First-principles data

formula, space group, method, result
Gd3Ni5Al19, Cmcm, DFT-r2SCAN, theoretical E_gap 0.0 eV
La3Ga2Ge4, C2/m, DFT-r2SCAN, average La Bader charge 1.43 e; average Ga Bader charge -0.42 e; average Ge Bader charge -0.86 e
HfSnO4, Cmmm, DFT-PBEsol, direction-averaged optical dielectric constant 4.611; zero-frequency electronic refractive index (directional average) 2.147
Pm-3n Nb3Au(111) on Fm-3m Pd(111), -, r2SCAN+rVV10, work of separation W_sep 4.66 J m-2; shortest distance across the interface 2.53 Å; Φ(Nb3Au) − Φ(Pd) -1.37 eV